First-principles data

When the XPS Cu 2p signal of Cu2BaO2 (I41/amd) (reference: copper, in space group 225) is calculated with r²SCAN, the BE relative to the VBM is 932.53 eV, the core-level shift (CLS) is -0.17 eV, the initial-state contribution to the binding energy shift is -1.20 eV and the core-hole screening contribution to the binding energy shift is 1.03 eV.

When Al on Ge's site in K2GeSe3 (P-1) is calculated with r2SCAN+rVV10 with HSE06 band edges (remark: further charges may be stable), the E(0/-1) - E_VBM is 1.22 eV and the E_CBM - E(0/-1) is 1.44 eV.

When Sr13Pd2 (P-1) is calculated with r²SCAN, the volume is 50.0 Å³/atom.

We ran r2SCAN+rVV10 on ordered In0.5Ga0.5Se0.5S0.5 (P-3m1) (at 300 K) and found that its cubic-to-harmonic force ratio in percent at classical thermal displacements is 18, its Γ_4ph as a percentage of Γ_total for heat-carrying phonons is 13 and its percentage of lattice thermal conductivity from wave-like tunnelling is 0.00.

When Bi2ZnCaSr (Cmc21) is calculated with r2SCAN + spin-orbit coupling (remark: The undoped crystal's own electrons and holes change the coefficient by 10 μV/K or more up to 10¹⁹ per cm³ at 300 K, up to 10²⁰ at 600 K and up to 10²⁰ at 900 K, and the second set's often at heavier doping and lower temperature too. Those values, of which some even have their sign reversed, hang on the overlap, and on giving electrons and holes the same relaxation time. r2SCAN can close a real gap. HSE06 gives these bands no gap), the intrinsic carrier concentration at 300 K is 2.8e+19 per cm³, the intrinsic carrier concentration at 600 K is 4.1e+19 per cm³ and the intrinsic carrier concentration at 900 K is 6e+19 per cm³.

We ran AM05 on ordered Mg0.5Cd0.25Zn0.25O (I-42m) and found that its B0 is 120 GPa.

When Mg replacing Ga (Mg_Ga) in GaInBa2O5 (Imma) is calculated with r2SCAN with HSE06 band edges (remark: further charges may be stable), the full width at half maximum of the emission band at 300 K for electron capture at charge 0 is 0.59 eV.

We ran GGA-PBEsol on Hg3Be2S5 (R3m) (-2% uniaxial strain along [0001]) (remark: doubtful: the gap is so narrow that the bands may be inverted) and found that its electron effective mass is 0.07 mₑ.

When amorphous SiO2/largely crystalline HfO2 with an oxide layer of 50% Dy and 50% Lu is calculated with r2SCAN with HSE06's opening (remark: a learned potential made the glass; 4f levels left out), the theoretical slab band-gap energy is 4.971 eV.

When Lu2O3 (100) [Ia-3] with a GeO2 (01-11) [P3121] overlayer, fit 2 is calculated with r2SCAN+rVV10, the shortest interatomic distance across the interface is 1.70 Å.

When p-type carriers in zirconium triselenide (ZrSe3) (P21/m) is calculated with PBEsol on HSE06 bands + spin-orbit coupling, the all-valley density-of-states mass m_DOS at 300 K is 1.0 mₑ, the effective density of states N_eff at 300 K is 2.6 ×10¹⁹ per cm³, the modelled thermopower at 300 K for a carrier density of 1 × 10¹⁸ cm⁻³ is 450 uV/K, the modeled maximum power factor at 300 K is 8.1 μW/(cm K²), the electronic part of the relative permittivity (εel) is 9.40 and the static relative permittivity is 13.2.

We ran r²SCAN on SnAuSc4N2 (P-6m2) and found that its mean Bader charge on scandium atoms is 1.64 e, its mean Bader charge on gold atoms is -1.48 e, its mean Bader charge on tin atoms is -1.10 e and its mean Bader charge on nitrogen atoms is -2.00 e.

We ran r2SCAN+SOC on TlYGeBr6 (P312) and found that its hole effective mass (harmonic mean over directions) is 2.777 mₑ.

When distrontium iridium tetroxide (Sr2IrO4) (I4/mmm) is calculated with r²SCAN, the spectral width of the hyperbolic regime is 1.13 eV and the mean interband ε″ (800–2500 nm) is 0.14.

When a Mg (0001)/YF3 (010) (β-YF3 type) stack is calculated with r2SCAN+rVV10, the equilibrium interface separation deq is 2.21 Å.

When Zn on Si(110) is calculated with r²SCAN, the interfacial energy is 0.85 J m-2.

When Fe75B10P10Co5 metallic glass is calculated with r²SCAN (remark: a learned potential made the glass), the cv (harmonic, 500 K) is 0.483 J/g·K and the cv (harmonic, 600 K) is 0.490 J/g·K.

We ran r²SCAN on Sn2Ir2Sr3 (Pbcm) and found that its nearest-neighbour bond length d(Ir–Sn) is 2.70 Å, its nearest-neighbour bond length d(Sr–Ir) is 3.05 Å and its nearest-neighbour bond length d(Sr–Sn) is 3.23 Å.

We ran r²SCAN on Sn4ZnRh3Sr2 (P-4m2) and found that its real part of the dielectric constant at a wavelength of 633 nm is -4.4 and its ε2 at 633 nm is 11.

When Sm3Ga (Pm-3m) is calculated with r²SCAN, the per-atom electron population of the occupied Sm(5d) states is 2.2, the DOS-weighted average of E − EF over occupied Sm 5d states is -1.18 eV, the per-atom electron population of the occupied Ga(4s) states is 1.2, the DOS-weighted average of E − EF over occupied Ga 4s states is -5.90 eV, the per-atom electron population of the occupied Ga(4p) states is 2.4 and the DOS-weighted average of E − EF over occupied Ga 4p states is -1.45 eV.

When IrNiTa2 (P4/mmm) is calculated with r²SCAN, the position of the reflectivity dip is 720 nm and the reflectance R(λ_dip) is 57 %.

We ran r²SCAN on Y4HfIn5 (P4/mmm) and found that its ρ × λ (worst axis) is 41.0 ×10⁻¹⁶ Ω m².

When PrSCl (P21/c) is calculated with HSE (remark: 4f levels left out), the theoretical E_gap is 3.64 eV.

When trirutile VTa2O6 is calculated with r2SCAN+U (remark: without LO-TO splitting), the highest phonon wavenumber at q = 0 (without LO–TO splitting) is 850 cm⁻¹.